With r²SCAN+rVV10 shifted to the HSE06 gap, we obtain for HBr phase III a direct absorption onset at α = 1 μm⁻¹ of 6.08 eV, a calculated optical absorption onset relative to E$_{g}$ of 0.15 eV, a direct absorption onset at α = 10 μm⁻¹ of 6.88 eV, a direct-transition absorption coefficient α(589 nm) of 0.00 per μm and a maximum theoretical PV efficiency for a 0.5-micrometer-thick absorber (direct absorption only) of 0.0 %.